Simulation summary

When Ce2(SeO3)3 (Pnma, No. 62) is calculated with r2SCAN+U, the cell volume per atom is 15 Å^3/atom.